r2SCAN meta-GGA run on RhZn in No. 221, O in an interstitial position finished: binding energy of an extra oxygen atom to the host lattice = -0.39 eV, relaxation volume Ω_rel of an interstitial oxygen atom = 11.2 Å³, net cell magnetic moment change ΔM for one added O atom = 0.00 μB
r2SCAN+U run on Mn3B7O13I in F-43c finished: Mn-projected mean phonon frequency = 175 cm⁻¹, B-projected mean phonon frequency = 836 cm⁻¹, O-projected mean phonon frequency = 596 cm⁻¹, I-projected mean phonon frequency = 89 cm⁻¹
r2SCAN and r2SCAN+rVV10 run on Ga2TeSeS in No. 9 finished: max. polar LO freq. = 405 cm⁻¹
r2SCAN meta-GGA run on WMnIr2 in No. 123 finished: W quadrupolar asymmetry parameter η_Q = 0.00, EFG V_zz (Mn) = 2.33 ×10²¹ V/m², Mn quadrupolar asymmetry parameter η_Q = 0.00, magnitude of e²qQ/h at the Mn site = 18.6 MHz, highest zero-field quadrupole resonance frequency of the Mn nuclei = 5.57 MHz